## CsMnSb (P4/nmm)
r²SCAN+rVV10 results
hydrostatic pressure coefficient of the energy gap: -99.4 meV/GPa
calculated band gap volume deformation potential: 2.20 eV
calculated logarithmic volume derivative of the minimum direct bandgap: 2.20 eV
d ln μ/d ln V of the magnetic moment μ: 0.14
bulk modulus B: 22.2 GPa

## Fe<sub>2</sub>CoRuP<sub>2</sub> (iron cobalt ruthenium phosphide) (#26)
r2SCAN results
J<sub>s</sub>: 0.73 T
spin polarisation at the Fermi level: -39 %

## Zr3TiIn4Si6Te2 (P21/m)
r²SCAN+rVV10 results
density: 6.16 g/cc
cohesive energy: 4.77 eV/atom
Fermi-level density of states: 0.29 per eV per atom

## amorphous Ca70Zr20Mg10
r2SCAN results
remark: a learned potential made the glass; the alloy has partly unmixed; this method failed its lab check
total thermal conductivity (300 K): 6.84 W m⁻¹ K⁻¹
electronic part of the thermal conductivity (κ<sub>el</sub>) at 300 K: 6.43 W m⁻¹ K⁻¹
vibrational thermal conductivity at 300 K: 0.41 W m⁻¹ K⁻¹